DFT results

crystal; space group; case; theory; remark; result
BaMg2Bi2; Fddd, #70; -; r2SCAN+rVV10; -; "hole mass (along b) 0.23 m_e; hole mass (along a) 0.45 m_e; hole mass (along c) 0.59 m_e"
CrFeCoPb; F-43m; -; PBEsol+DMFT; -; "largest lasting moment of a d shell in the paramagnet 3.417 μB; largest instantaneous moment of a d shell 3.689 μB"
chalcopyrite CdSnAs2; -; lithium atom occupying a cadmium lattice site (Li_{Cd}); r2SCAN+rVV10 with HSE06 band edges; -; "transition level above valence band (0/-1) 0.02 eV; transition level below conduction band (0/-1) 0.25 eV"
ReTe2Cl12; P-1, #2; -; r2SCAN+rVV10; -; "electron mass (at 6° from a) 1.9 m_e; electron mass (at 26° from the normal to the ac plane) 8.8 m_e"
(105)-oriented SrPt2Al2 surface; I4/mmm, #139; -; r²SCAN; -; surface energy 1.1 J/m²
RbVBr3; P63/mmc, #194; -; r2SCAN+U+rVV10; without LO-TO splitting; highest zone-center phonon 257 cm⁻¹
SrMg2Ga2N4; Cm, #8; -; r²SCAN; -; "electron mass (along b) 0.22 m_e; electron mass (at 10° from a) 0.23 m_e; electron mass (at 10° from the normal to the ab plane) 0.25 m_e"
Y2NS; P63/mmc; -; r²SCAN; -; "permittivity at 633 nm (ε1) 6.8; permittivity at 633 nm (ε2) 8.5"
BaAg2Zn2; P-1, #2; -; r²SCAN; -; "field gradient Vzz (Ba) -2.01 ×10²¹ V/m²; field gradient's asymmetry (Ba) 0.07; quadrupole coupling size (Ba) 11.5 MHz; highest NQR line (Ba) 5.74 MHz"
BaAgAu2Ga2; P-3m1, #164; -; r²SCAN; -; "wavelength (dip in reflectance) 460 nm; reflectance (dip in reflectance) 49 %"
P4/mbm Mo3B2(110) on Cmc21 Si2N2O(010); -; -; r2SCAN+rVV10; this method failed a lab check: work of separation; work of separation 3.07 J/m²
Ba3ScU2O9; Cm, #8; -; r2SCAN+U shifted to the HSE06 gap; -; "calculated onset above band gap 0.13 eV; onset of direct absorption at 10 per μm 2.96 eV; direct absorption at 589 nm 0.00 per μm; efficiency of an ideal solar cell 0.5 μm thick by direct absorption 15.6 %"
BiAlO3; -; slab model of the (100) surface, roughly 8 angstroms thick, using the ordered phase's crystallographic axes; HSE; -; calculated smallest direct gap 3.628 eV
Fm-3m Li2O(111) on Fm-3m HfO2(111); -; -; r2SCAN+rVV10; -; "work of separation 0.387 J/m²; shortest distance across 2.33 Å; interface dipole -0.319 eV"
Sr2HfTiO6; P21/c, #14; neutral oxygen vacancy (V_{O}); r2SCAN+U; -; change of the net moment by a vacancy 2 μB
TiTa5; P21/m, #11; -; r²SCAN; -; "nearest neighbours (Ta–Ta) 2.81 Å; nearest neighbours (Ti–Ta) 2.85 Å"